PET-OMAD-S (machine-learned potential) predicts that Al1 As2 In2 Sb1 (space group P3m1, trigonal) has a cell volume of 169.9 Å³ and a number of atoms in the cell of 6.

PBEsol gives Ag1 Pt3 (space group P4/mmm, tetragonal) a cell volume (4 atoms) of 61.53 Å³ and a volume per atom of 15.38 Å³.

r2SCAN+D4 gives H2SiO (space group Cmcm) a cell volume (16 atoms) of 190.6 Å³ and a volume per atom of 11.91 Å³.

r2SCAN predicts that TaNiAs (space group Pnma) has a cell volume (Z = 4) of 168.4 Å³.

HSE06 predicts that Au2 Cd1 Se2 Si1 Te2 (space group Fmm2, orthorhombic) has a cell volume (32 atoms) of 897.1 Å³.

PBE predicts that Ge1 N2 O1 Si1 (space group Cm, monoclinic) has a cell volume (20 atoms) of 261.8 Å³ and a volume per atom of 13.09 Å³.

HISS predicts that Al1 Ga1 In2 P3 Sb1 (space group Cm, monoclinic) has a cell volume (16 atoms) of 393.1 Å³.

LDA predicts that germanium antimonide (GeSb) (space group Fm-3m, cubic) has a cell volume (Z = 4) of 185.2 Å³.